Crystal & Space group & Functional & Result \\
\hline
orthorhombic RuPdZnSn & Pmmm & r2SCAN & nearest-neighbour Pd–Zn distance 2.69 Å; nearest-neighbour Ru–Sn distance 2.69 Å \\
Mn(C3H6O)2(SCN)2 & P-1 & r2SCAN+rVV10 & nearest-neighbour H–C distance 1.09 Å; nearest-neighbour N–C distance 1.17 Å; nearest-neighbour C–O distance 1.23 Å; nearest-neighbour C–S distance 1.62 Å; nearest-neighbour N–Mn distance 2.08 Å \\
tetragonal Mg3Ni2Pd & P4/mmm & r2SCAN & nearest-neighbour Mg–Ni distance 2.62 Å; nearest-neighbour Mg–Pd distance 2.71 Å \\
AlSiS3 & P-31m & r2SCAN+rVV10 & nearest-neighbour Si–S distance 2.14 Å; nearest-neighbour Al–S distance 2.46 Å \\
Y2Fe3Ni & R-3m & r2SCAN & minimum Fe–Fe interatomic distance 2.58 Å; nearest-neighbour Fe–Ni distance 2.61 Å; nearest-neighbour Y–Ni distance 3.02 Å \\
trigonal Ba2MgSn6 & P-3m1 & r2SCAN & minimum Sn–Sn interatomic distance 3.01 Å; nearest-neighbour Mg–Sn distance 3.08 Å; nearest-neighbour Ba–Sn distance 3.67 Å \\
hexagonal Ba3(BO3)P & P63/mmc & r2SCAN & nearest-neighbour B–O distance 1.39 Å; nearest-neighbour Ba–O distance 2.73 Å; nearest-neighbour Ba–P distance 3.40 Å \\
tetragonal InGaBi & I4mm & r2SCAN+rVV10 & nearest-neighbour In–Ga distance 3.07 Å; nearest-neighbour Ga–Bi distance 3.20 Å \\